Formula  Space group  Case  Method  Remark  Result
delafossite PrCuO₂(011̄2) slab  -  -  the study of adsorption in HSE06+D4 (starting from r2SCAN's structures)  -  H* adsorption energy ΔE_ads (hybrid DFT, HSE06+D4) 0.96 eV
CaPt₂Al₂(001) slab  #129  -  the study of adsorption in HSE06+D4 (starting from r2SCAN's structures)  on one of two sides that nearly tie  H* adsorption energy ΔE_ads (hybrid DFT, HSE06+D4) -0.466 eV; HSE06+D4 adsorption energy difference ΔE_H* − ΔE_CO* 0.73 eV
InAsTe₃(001) slab  #8  slab: large  the study of adsorption in HSE06+D4 (starting from r2SCAN's structures)  on one of two sides that nearly tie; at this coverage  H* adsorption energy ΔE_ads (hybrid DFT, HSE06+D4) -0.33 eV
clinopyroxene CaZnGe2O6  C2/c  (110) surface  the study of adsorption in HSE06+D4 (starting from r2SCAN's structures)  -  H* adsorption energy ΔE_ads (hybrid DFT, HSE06+D4) 0.664 eV
LaNiRhIn  Pmma  (001) surface  the study of adsorption in HSE06+D4 (starting from r2SCAN's structures)  -  H* adsorption energy ΔE_ads (hybrid DFT, HSE06+D4) -0.24 eV; CO adsorption energy (HSE06+D4) -0.41 eV; HSE06+D4 adsorption energy difference ΔE_H* − ΔE_CO* 0.17 eV
Ti₅In₂Sb(100) slab  #140  -  the study of adsorption in HSE06+D4 (starting from r2SCAN's structures)  -  H* adsorption energy ΔE_ads (hybrid DFT, HSE06+D4) -0.746 eV
Nb₃C₂(010) slab  #71  -  the study of adsorption in HSE06+D4 (starting from r2SCAN's structures)  -  H* adsorption energy ΔE_ads (hybrid DFT, HSE06+D4) -1.25 eV; Cl* adsorption energy ΔE_ads (hybrid DFT, HSE06+D4) -2.88 eV; HSE06-D4 adsorption energy of H relative to that of Cl 1.63 eV